Computed values

compound, symmetry, method, "volume of the unit cell (hexagonal axes, Z = 3) [Å³]", volume per atom [Å³]
YSc2Ga2N5, R-3m, r2SCAN+D3(BJ), 332.1, 11.07